Calculations on CaCF (C2/m, monoclinic) with r2SCAN yield an electron density-of-states effective mass of 0.76 mₑ, a N$_C$ (300 K) of 1.7e+19 per cm³, a gap to the next-higher conduction band of 1.76 eV, a hole effective mass m$_h$* of 2.8 mₑ, a density of states effective mass of holes of 6.5 mₑ and an effective DOS N$_v$ (T = 300 K) of 4.1e+20 per cm³.
With HSE06, we obtain for the (100) surface plane of SrMgSi$_2$P$_4$ (I$\bar{4}$, tetragonal) (P termination above P and SrMgSi$_2$, from the bulk band edges) a surface ionization potential of 5.8 eV.
With r2SCAN, we obtain for Ba$_3$Au$_4$Ga$_4$ (Immm, orthorhombic) a magnetic moment of 0.0 Bohr magnetons per atom.
With rVV10, we obtain for HfPt2Se5Te (P3m1) (-0.8% biaxial strain in the (0001) plane) (remark: without LO-TO splitting) a highest optical phonon frequency at Γ of 213 1/cm.
Calculations on CaCu3Ru4O12 (Im-3) with r2SCAN yield a magnetic moment of 0.2 Bohr magnetons per atom.
With HSE06 with spin–orbit coupling, we obtain for LuB$_2$C$_2$ (P4/mbm, tetragonal) an undoped conductivity σ along lattice vector a divided by scattering time τ at 300 K of 650 ×10¹⁸ per Ω m s, an undoped conductivity σ along lattice vector a divided by scattering time τ at 600 K of 650 ×10¹⁸ per Ω m s, an undoped conductivity σ along lattice vector a divided by scattering time τ at 900 K of 650 ×10¹⁸ per Ω m s, an intrinsic electrical conductivity in the c direction divided by the relaxation time at 300 K of 590 ×10¹⁸ per Ω m s, an intrinsic electrical conductivity in the c direction divided by the relaxation time at 600 K of 590 ×10¹⁸ per Ω m s and an intrinsic electrical conductivity in the c direction divided by the relaxation time at 900 K of 600 ×10¹⁸ per Ω m s.
Calculations on YThCrCoSi$_4$ (Pmmn, orthorhombic) with r2SCAN yield a formation enthalpy of -0.7 eV atom⁻¹.
With r2SCAN, we obtain for ScMg$_2$CSb (P4/mmm, tetragonal) an interband imaginary permittivity ε″ at 0.5 eV of 4.7, an interband imaginary permittivity ε″ at 0.75 eV of 5.5, an interband imaginary permittivity ε″ at 1 eV of 5.8, an interband imaginary permittivity ε″ at 1.25 eV of 9.6, an interband imaginary permittivity ε″ at 1.5 eV of 14 and an interband imaginary permittivity ε″ at 2 eV of 16.
With r2SCAN, we obtain for Li$_4$Np$_3$S$_8$ (R$\bar{3}$m, rhombohedral) a Np spin moment magnitude (with SOC) of 2.75 μ_B.
Calculations on a Pd$_3$S(001) (Cmcm)/Bi$_2$GeTe$_4$(0001) (R$\bar{3}$m) junction with r2SCAN+rVV10 (remark: this method failed a lab check: work of separation) yield a W$_{sep}$ of 1.17 J/m^2.
With r2SCAN and r2SCAN+rVV10, we obtain for CaSb2F12 (P-1) a highest infrared-active longitudinal optical mode frequency of 721 1/cm.
Calculations on Ti$_2$Ga (P6$_3$/mmc, hexagonal) with r2SCANh yield a spin moment at the Ti site of 1.36 μ_B.
With r2SCAN+rVV10, we obtain for CsIrGe (P4/nmm) a D(E$_F$) with spin-orbit interaction of 0.41 per eV per atom.
With PET-OMat-S (machine-learned potential), we obtain for Ti$_2$TaMoC$_4$ (P2/m, monoclinic) a K$_0$ of 290 GPa.
Calculations on the point defect $\mathrm{H_{i}}$ in CsBiF$_6$ (cesium hexafluorobismuthate) (R$\bar{3}$, rhombohedral) (at the defect's most favorable μ limit) with r2SCAN with HSE06 band edges yield a formation energy at the VBM for charge state +1 of -2.32 eV, a formation energy at the VBM for charge state 0 of 1.26 eV and a formation energy at the VBM for charge state -1 of 5.92 eV.
Calculations on RbLiLu2O4 (Cmcm) with r2SCAN shifted to the HSE06 gap yield a long-wavelength refractive index of 1.87, an ε$_∞$ of 3.48, a refractive index at 589 nm of 1.89, a static electronic birefringence of 0.032, a refractive-index anisotropy at 589 nm of 0.035 and an Abbe number (ν$_d$) of 47.